## ordered Mg0.75Zn0.25O (Pm-3m), N-on-O substitution (NO), Wyckoff 3d, x = 0.5, y = 0, z = 0, most favourable chemical potentials for this defect
r2SCAN with HSE06 band edges results
formation energy with Fermi level in mid gap: 2.55 eV